Q: What does DFT-PBEsol give for hexagonal WCo3 [P-6m2]?
A: The formation energy is 0.22 eV/atom.

Task: estimate the r²SCAN with spin–orbit coupling result for mobile holes (h⁺) in anticotunnite lithium oxide.
Answer: highest power factor over relaxation time (300 K) 21 ×10¹⁰ W/(m K² s), highest power factor over relaxation time (600 K) 48 ×10¹⁰ W/(m K² s) and highest power factor over relaxation time (900 K) 66 ×10¹⁰ W/(m K² s)

Task: estimate the DFT-r2SCAN result for pseudobrookite Sc2TiO5.
Answer: mean on site force constant (Sc) 280 N/m, mean on site force constant (Ti) 332 N/m and mean on site force constant (O) 210 N/m

Task: estimate the DFT-r2SCAN result for triclinic Rb2U3O8(TeO3)2 [P-1].
Answer: elastic constant (C45) 4.3 GPa, elastic constant (C46) 4.0 GPa and elastic constant (C56) 8.9 GPa

Q: What does DFT-r2SCAN give for orthorhombic Ta2Ge (001) [Pnma] (top layer Ta, then Ge)?
A: The outer atoms move out from slab middle (Ta) is -0.42 Å.

Task: estimate the DFT-r2SCAN result for cubic Pt6Ga2B [Fm-3m].
Answer: interband ε2 (3 eV) 18 and interband ε2 (5 eV) 8.4

Q: What does DFT-r2SCAN give for monoclinic RaNb2O6 [P2_1/c]?
A: The calculated band gap is 3.14 eV.

Task: estimate the MACE-MPA-0 (machine-learned potential) result for Hf3MoC4 [Cmmm].
Answer: lowest optical phonon at the zone centre (negative if imaginary) 80.21 cm⁻¹

Q: What does DFT-r2SCAN give for the (11-1) surface of HfZrO4 [P21/c] (ending in O over HfZrO2)?
A: The outer atoms move out from slab middle (O) is 0.00 Å.

Task: estimate the DFT-PBEsol result for triclinic TaNb2MoC4 [P1] (ordered Cm structure).
Answer: volume 10.8 Å³/atom

Q: What does DFT-r2SCAN give for tetragonal CaZn2Al6 [P4/mmm]?
A: The elastic constant (C11) is 116 GPa, the elastic constant (C12) is 60.2 GPa, the elastic constant (C13) is 48.2 GPa, the elastic constant (C33) is 145 GPa, the elastic constant (C44) is 31.3 GPa and the elastic constant (C66) is 42.3 GPa.

Task: estimate the DFT-r2SCAN result for hexagonal Nb9PdAs7 [P-6].
Answer: states at the Fermi level per eV per atom of its element (Nb 4d) 0.67, states at the Fermi level per eV per atom of its element (Pd 4d) 0.29, states at the Fermi level per eV per atom of its element (As 4s) 0.012 and states at the Fermi level per eV per atom of its element (As 4p) 0.085